Ca3VN3 (calcium vanadium nitride) (space group Cmcm) / r2SCAN + spin-orbit coupling (remark: The undoped crystal's own electrons and holes change the coefficient by 10 μV/K or more up to 10¹⁹ per cm³ at 900 K, and the second set's often at heavier doping and lower temperature too. Those values hang on the gap, and on giving electrons and holes the same relaxation time. r2SCAN usually makes a gap too narrow. HSE06 gives these bands a gap of 1.89 eV) / S (undoped, τ ∝ 1/DOS, 600 K): -578 μV K⁻¹ / S (undoped, τ ∝ 1/DOS, 900 K): -233 μV K⁻¹
BaTaO2N (space group P4/mmm) / r2SCAN + spin-orbit coupling (remark: The undoped crystal's own electrons and holes change the coefficient by 10 μV/K or more up to 10¹⁹ per cm³ at 900 K, and the second set's often at heavier doping and lower temperature too. Those values hang on the gap, and on giving electrons and holes the same relaxation time. r2SCAN usually makes a gap too narrow. HSE06 gives these bands a gap of 1.43 eV) / S (undoped, τ ∝ 1/DOS, 300 K): -143 μV K⁻¹ / S (undoped, τ ∝ 1/DOS, 600 K): -79 μV K⁻¹ / S (undoped, τ ∝ 1/DOS, 900 K): -120 μV K⁻¹
Bi2In2Se5 (space group P-3m1) / r2SCAN + spin-orbit coupling (remark: The undoped crystal's own electrons and holes change the coefficient by 10 μV/K or more up to 10²⁰ per cm³ at 300 K, up to 10²¹ at 600 K and up to 10²¹ at 900 K, and the second set's often at heavier doping and lower temperature too. Those values, of which some even have their sign reversed, hang on the overlap, and on giving electrons and holes the same relaxation time. r2SCAN can close a real gap. HSE06 gives these bands no gap) / S (undoped, τ ∝ 1/DOS, 600 K): 4 μV K⁻¹ / S (undoped, τ ∝ 1/DOS, 900 K): 2 μV K⁻¹
Cu2HfSe3 (copper hafnium selenide) (space group C2/m) / r2SCAN + spin-orbit coupling (remark: The undoped crystal's own electrons and holes change the coefficient by 10 μV/K or more up to 10¹⁸ per cm³ at 600 K and up to 10¹⁹ at 900 K, and the second set's often at heavier doping and lower temperature too. Those values, of which some even have their sign reversed, hang on the gap, and on giving electrons and holes the same relaxation time. r2SCAN usually makes a gap too narrow) / S (undoped, τ ∝ 1/DOS, 600 K): -356 μV K⁻¹ / S (undoped, τ ∝ 1/DOS, 900 K): -320 μV K⁻¹
Sr3Si2P4 (space group C2/c) / HSE06 + spin-orbit coupling / S (undoped, τ ∝ 1/DOS, 900 K): -834 μV K⁻¹
PdSeO3 (space group C2/m) / r2SCAN + spin-orbit coupling (remark: The undoped crystal's own electrons and holes change the coefficient by 10 μV/K or more up to 10¹⁸ per cm³ at 600 K and up to 10¹⁹ at 900 K, and the second set's often at heavier doping and lower temperature too. Those values, of which some even have their sign reversed, hang on the gap, and on giving electrons and holes the same relaxation time. r2SCAN usually makes a gap too narrow. HSE06 gives these bands a gap of 2.18 eV) / S (undoped, τ ∝ 1/DOS, 600 K): -461 μV K⁻¹ / S (undoped, τ ∝ 1/DOS, 900 K): -326 μV K⁻¹
RhPSe (space group P213) / r2SCAN + spin-orbit coupling (remark: The undoped crystal's own electrons and holes change the coefficient by 10 μV/K or more up to 10¹⁸ per cm³ at 900 K, and the second set's often at heavier doping and lower temperature too. Those values hang on the gap, and on giving electrons and holes the same relaxation time. r2SCAN usually makes a gap too narrow. HSE06 gives these bands a gap of 1.79 eV) / S (undoped, τ ∝ 1/DOS, 900 K): 652 μV K⁻¹
BiCuMo2O8 (bismuth copper molybdenum oxide) (space group P1) / r2SCAN + spin-orbit coupling (remark: The undoped crystal's own electrons and holes change the coefficient by 10 μV/K or more up to 10¹⁸ per cm³ at 600 K and up to 10²⁰ at 900 K, and the second set's often at heavier doping and lower temperature too. Those values, of which some even have their sign reversed, hang on the gap, and on giving electrons and holes the same relaxation time. r2SCAN usually makes a gap too narrow. HSE06 gives these bands a gap of 1.65 eV; The holes are so heavy that they may hop rather than move in bands, which the calculation assumes) / S (undoped, τ ∝ 1/DOS, 600 K): -615 μV K⁻¹ / S (undoped, τ ∝ 1/DOS, 900 K): -407 μV K⁻¹
Pt2CuAl intermetallic (space group P4/mmm) / r2SCAN + spin-orbit coupling (remark: The undoped crystal's own electrons and holes change the coefficient by 10 μV/K or more up to 10²¹ per cm³ at 300 K, up to 10²¹ at 600 K and up to 10²¹ at 900 K, and the second set's often at heavier doping and lower temperature too. Those values hang on the overlap, and on giving electrons and holes the same relaxation time) / S (undoped, τ ∝ 1/DOS, 300 K): 6 μV K⁻¹ / S (undoped, τ ∝ 1/DOS, 600 K): 11 μV K⁻¹ / S (undoped, τ ∝ 1/DOS, 900 K): 12 μV K⁻¹
Li2MgSi (lithium magnesium silicide) (space group P-43m) / r2SCAN + spin-orbit coupling (remark: The undoped crystal's own electrons and holes change the coefficient by 10 μV/K or more up to 10¹⁹ per cm³ at 600 K and up to 10²⁰ at 900 K, and the second set's often at heavier doping and lower temperature too. Those values hang on the gap, and on giving electrons and holes the same relaxation time. r2SCAN usually makes a gap too narrow. HSE06 gives these bands a gap of 0.49 eV) / S (undoped, τ ∝ 1/DOS, 300 K): -42 μV K⁻¹ / S (undoped, τ ∝ 1/DOS, 600 K): -77 μV K⁻¹ / S (undoped, τ ∝ 1/DOS, 900 K): -61 μV K⁻¹
Ba2AgBi intermetallic (space group Fm-3m) / r2SCAN + spin-orbit coupling (remark: The undoped crystal's own electrons and holes change the coefficient by 10 μV/K or more up to 10¹⁸ per cm³ at 300 K, up to 10¹⁹ at 600 K and up to 10²⁰ at 900 K, and the second set's often at heavier doping and lower temperature too. Those values, of which some even have their sign reversed, hang on the gap, and on giving electrons and holes the same relaxation time. r2SCAN usually makes a gap too narrow. HSE06 gives these bands a gap of 0.23 eV) / S (undoped, τ ∝ 1/DOS, 300 K): -113 μV K⁻¹ / S (undoped, τ ∝ 1/DOS, 600 K): -69 μV K⁻¹ / S (undoped, τ ∝ 1/DOS, 900 K): -50 μV K⁻¹
AuAsO3 (space group C2/m) / r2SCAN + spin-orbit coupling (remark: The undoped crystal's own electrons and holes change the coefficient by 10 μV/K or more up to 10²⁰ per cm³ at 300 K, up to 10²⁰ at 600 K and up to 10²¹ at 900 K, and the second set's often at heavier doping and lower temperature too. Those values, of which some even have their sign reversed, hang on the overlap, and on giving electrons and holes the same relaxation time. r2SCAN can close a real gap. HSE06 gives these bands a gap of 0.30 eV) / S (undoped, τ ∝ 1/DOS, 300 K): -15 μV K⁻¹ / S (undoped, τ ∝ 1/DOS, 600 K): -59 μV K⁻¹ / S (undoped, τ ∝ 1/DOS, 900 K): -83 μV K⁻¹
Ba2ZnBiSb (barium zinc bismuth antimonide) (space group Cmc21) / r2SCAN + spin-orbit coupling (remark: The undoped crystal's own electrons and holes change the coefficient by 10 μV/K or more up to 10¹⁸ per cm³ at 300 K, up to 10¹⁹ at 600 K and up to 10¹⁹ at 900 K, and the second set's often at heavier doping and lower temperature too. Those values, of which some even have their sign reversed, hang on the gap, and on giving electrons and holes the same relaxation time. r2SCAN usually makes a gap too narrow. HSE06 gives these bands a gap of 0.25 eV) / S (undoped, τ ∝ 1/DOS, 300 K): -225 μV K⁻¹ / S (undoped, τ ∝ 1/DOS, 600 K): -121 μV K⁻¹ / S (undoped, τ ∝ 1/DOS, 900 K): -76 μV K⁻¹
KCuZrS3 (potassium copper zirconium sulfide) (space group Cmcm) / HSE06 + spin-orbit coupling / S (undoped, τ ∝ 1/DOS, 900 K): 461 μV K⁻¹
ordered BeSn0.5Ge0.5As2 (space group I-4) / HSE06 + spin-orbit coupling / S (undoped, τ ∝ 1/DOS, 600 K): 417 μV K⁻¹ / S (undoped, τ ∝ 1/DOS, 900 K): 263 μV K⁻¹
ordered In0.5Ga0.5O (space group R-3m) / HSE06 + spin-orbit coupling / S (undoped, τ ∝ 1/DOS, 300 K): 186 μV K⁻¹ / S (undoped, τ ∝ 1/DOS, 600 K): 134 μV K⁻¹ / S (undoped, τ ∝ 1/DOS, 900 K): 112 μV K⁻¹